First-principles data

formula	symmetry	case	theory	remark	result
orthorhombic Co$_{2}$MgSn$_{2}$	Pmmn	-	DFT-r2SCAN	-	energy above the convex hull 111 meV per atom; cohesive energy 3.50 eV/atom; N(E$_{F}$) 0.55 per eV per atom; Sommerfeld parameter γ from the bare DOS at E$_{F}$ 6.55 mJ/(mol K²); crystal density 7.31 g/cm^3; energy of formation including the spin-orbit interaction 0.033 eV/atom
MgNi	P4/mmm	-	PBEsol+DMFT	-	Sommerfeld coefficient γ 3.362 mJ/(mol K²)
cubic CoHfInRu	F$\bar{4}$3m	-	DFT-r2SCAN	-	energy above the convex hull 88 meV per atom; cohesive energy 5.32 eV/atom; N(E$_{F}$) 0.14 per eV per atom; Sommerfeld parameter γ from the bare DOS at E$_{F}$ 1.28 mJ/(mol K²); crystal density 11.85 g/cm^3; energy of formation including the spin-orbit interaction -0.377 eV/atom
monoclinic F$_{7}$GeY	P2$_{1}$	-	DFT-r2SCAN	-	S$_{vib}$(50 K) 14.4 J/(mol K); S$_{vib}$(100 K) 53.1 J/(mol K); S$_{vib}$(200 K) 134.1 J/(mol K); S$_{vib}$(298 K) 200.7 J/(mol K); S$_{vib}$(600 K) 340.2 J/(mol K); S$_{vib}$(1000 K) 450.9 J/(mol K)
monoclinic Ga$_{4}$Sc$_{3}$Y$_{2}$	P2$_{1}$/c	-	DFT-r2SCAN	-	energy above the convex hull 0.0 meV per atom; cohesive energy 4.24 eV/atom; N(E$_{F}$) 0.53 per eV per atom; Sommerfeld parameter γ from the bare DOS at E$_{F}$ 11.25 mJ/(mol K²); crystal density 4.98 g/cm^3
hexagonal Ga$_{5}$IrTi$_{3}$	P$\bar{6}$2m	-	PBEsol+DMFT	-	Sommerfeld coefficient γ 15.750 mJ/(mol K²)
pyrite-type MgSe$_{2}$	Pa$\bar{3}$	-	DFT-PBEsol	-	mean coefficient of linear thermal expansion at T = 300 K 12.16 ppm/K; mean Gruneisen parameter ⟨γ⟩ (300 K) 1.142; C$_{p}$ at 300 K 71.01 J/(mol K); absolute entropy at 298.15 K 102.03 J/(mol K)
FeCoP amorphous alloy (atomic ratio Fe:Co:P = 60:17:23)	-	-	DFT-r2SCAN	a learned potential made the glass	vibrational entropy at 300 K 3.36 k_B per atom; zero-point energy 40.7 meV per atom
Ti4WRu3	P4/mmm	-	DFT-r2SCAN	-	energy above the convex hull 40 meV per atom; cohesive energy 6.31 eV/atom; N(E$_{F}$) 0.43 per eV per atom; Sommerfeld parameter γ from the bare DOS at E$_{F}$ 8.00 mJ/(mol K²); crystal density 9.52 g/cm^3; energy of formation including the spin-orbit interaction -0.608 eV/atom
triclinic AsBiMnO$_{5}$	P$\bar{1}$	-	r2SCAN+U	-	C$_{V}$,m at 50 K 32.8 J/(mol K); C$_{V}$,m at 100 K 75.2 J/(mol K); C$_{V}$,m at 200 K 126.4 J/(mol K); C$_{V}$,m at 298 K 153.6 J/(mol K); C$_{V}$,m at 600 K 184.8 J/(mol K); C$_{V}$,m at 1000 K 193.6 J/(mol K)
TiNiCuZn	F-43m	-	DFT-r2SCAN	-	energy above the convex hull 19 meV per atom; cohesive energy 3.96 eV/atom; N(E$_{F}$) 0.78 per eV per atom; Sommerfeld parameter γ from the bare DOS at E$_{F}$ 7.36 mJ/(mol K²); crystal density 7.71 g/cm^3
K2HfRuO6	Fm-3m	-	PBEsol+DMFT	-	Sommerfeld coefficient γ 34.31 mJ/(mol K²)
trigonal Bi$_{4}$S$_{9}$Y$_{2}$	P$\bar{3}$c1	-	r2SCAN+rVV10	-	C$_{V}$,m at 50 K 129 J/(mol K); C$_{V}$,m at 100 K 243 J/(mol K); C$_{V}$,m at 200 K 328 J/(mol K); C$_{V}$,m at 298 K 352 J/(mol K); C$_{V}$,m at 600 K 369 J/(mol K); C$_{V}$,m at 1000 K 372 J/(mol K)
orthorhombic CoCu$_{2}$Pt$_{3}$	Cmmm	-	DFT-r2SCAN	-	energy above the convex hull 15 meV per atom; cohesive energy 5.09 eV/atom; N(E$_{F}$) 0.45 per eV per atom; Sommerfeld parameter γ from the bare DOS at E$_{F}$ 6.30 mJ/(mol K²); crystal density 15.82 g/cm^3; energy of formation including the spin-orbit interaction -0.142 eV/atom
TiIrZn2	F-43m	(110) surface, 6.5 Å film	PBEsol+DMFT	-	Sommerfeld coefficient γ 10.064 mJ/(mol K²)
tetragonal CuHf$_{3}$Pt$_{12}$	P4/mmm	-	DFT-r2SCAN	-	energy above the convex hull 0.0 meV per atom; cohesive energy 6.60 eV/atom; N(E$_{F}$) 0.55 per eV per atom; Sommerfeld parameter γ from the bare DOS at E$_{F}$ 20.6 mJ/(mol K²); crystal density 19.46 g/cm^3; energy of formation including the spin-orbit interaction -0.877 eV/atom
trigonal CCrTa	P3m1	-	PBEsol+DMFT	-	Sommerfeld coefficient γ 3.741 mJ/(mol K²)
monoclinic Ge$_{2}$In$_{5}$La$_{4}$	P2/m	-	DFT-r2SCAN	-	energy above the convex hull 68 meV per atom; cohesive energy 3.92 eV/atom; N(E$_{F}$) 0.56 per eV per atom; Sommerfeld parameter γ from the bare DOS at E$_{F}$ 14.4 mJ/(mol K²); crystal density 6.73 g/cm^3
tetragonal Al$_{2}$Co$_{2}$Sc	I4/mmm	-	PBEsol+DMFT	-	Sommerfeld coefficient γ 7.525 mJ/(mol K²)
La3PTe2	C2/m	-	r2SCAN+rVV10	-	energy above the convex hull 0.0 meV per atom; cohesive energy 5.43 eV/atom; N(E$_{F}$) 0.47 per eV per atom; Sommerfeld parameter γ from the bare DOS at E$_{F}$ 6.72 mJ/(mol K²); crystal density 6.16 g/cm^3; energy of formation including the spin-orbit interaction -1.888 eV/atom
monoclinic N$_{2}$TiZr	C2/m	-	PBEsol+DMFT	-	Sommerfeld coefficient γ 4.108 mJ/(mol K²)
hexagonal AsC$_{2}$Hf$_{4}$S	P$\bar{6}$m2	-	DFT-r2SCAN	-	energy above the convex hull 16 meV per atom; cohesive energy 7.11 eV/atom; N(E$_{F}$) 0.31 per eV per atom; Sommerfeld parameter γ from the bare DOS at E$_{F}$ 5.84 mJ/(mol K²); crystal density 11.44 g/cm^3; energy of formation including the spin-orbit interaction -1.292 eV/atom
orthorhombic CoCr$_{6}$Mn$_{2}$	Immm	-	PBEsol+DMFT	-	Sommerfeld coefficient γ 51.822 mJ/(mol K²)
tetragonal Fe$_{5}$V$_{3}$Zn$_{2}$	P4/nmm	-	PET-OMat, harmonic, at constant volume, on a structure that the potential relaxed and DFT didn't	-	MLIP harmonic C$_{V}$(298 K) 232 J/(mol K)
Pd7Ir	Fm-3m	-	PBEsol+DMFT	-	Sommerfeld coefficient γ 20.144 mJ/(mol K²)
orthorhombic CaGaPd	Pbcm	-	DFT-r2SCAN	-	energy above the convex hull 27 meV per atom; cohesive energy 3.75 eV/atom; N(E$_{F}$) 0.35 per eV per atom; Sommerfeld parameter γ from the bare DOS at E$_{F}$ 2.46 mJ/(mol K²); crystal density 5.85 g/cm^3
tetragonal FeTa$_{5}$	P4/mmm	-1.2% (100) biaxial strain	PBEsol+DMFT	-	Sommerfeld coefficient γ 15.336 mJ/(mol K²)
tetragonal AlTi$_{2}$	I4/mcm	-	PBEsol+DMFT	-	Sommerfeld coefficient γ 10.086 mJ/(mol K²)
Y2Co5Si4	Fmmm	-	DFT-r2SCAN	-	energy above the convex hull 106 meV per atom; cohesive energy 5.18 eV/atom; N(E$_{F}$) 0.53 per eV per atom; Sommerfeld parameter γ from the bare DOS at E$_{F}$ 13.6 mJ/(mol K²); crystal density 6.17 g/cm^3
hexagonal AlHfTi	P6$_{3}$/mmc	-	r2SCAN, harmonic	-	edge wavenumber ratio ν$_{high}$/ν$_{low}$ for the first gap in the r2SCAN lattice vibration spectrum (1 in the absence of a gap) 1.05; vibrational zero-point energy at the r²SCAN level 37.4 meV per atom; vib. entropy (298 K, r2SCAN) 90.0 J/(mol K)
orthorhombic TaTiW$_{4}$	Cmmm	-	PBEsol+DMFT	-	Sommerfeld coefficient γ 9.552 mJ/(mol K²)
orthorhombic BaCuIn$_{4}$	Pmma	-	DFT-r2SCAN	-	energy above the convex hull 111 meV per atom; cohesive energy 2.90 eV/atom; N(E$_{F}$) 0.33 per eV per atom; Sommerfeld parameter γ from the bare DOS at E$_{F}$ 4.62 mJ/(mol K²); crystal density 6.86 g/cm^3